Computed values

cubic ZnCuIrFe (F-43m) by v2-sregTM (remark: another spin order may be lower) => total magnetic moment per formula unit 3.32 μB
monoclinic NaCuSO₄F (C2/c) by r²SCAN+U => total magnetic moment per formula unit 0.00 μB